{"compound": "MnHfO₄", "space_group": "P2/c", "method": "r2SCAN+U", "slope of Eg versus pressure [meV/GPa]": -10.5, "computed band gap volume deformation potential [eV]": 1.45, "logarithmic volume derivative of the magnetic moment": 0.26, "bulk modulus [GPa]": 138}